Ba3ScRu2O9 in P-3m1 was studied in DFT-r2SCAN, where its Fermi-level density of states equals 0.18 per eV per atom.
Within DFT-r2SCAN, TiRuRhSn in F4̄3m is found to have a Fermi-level density of states of 0.47 per eV per atom.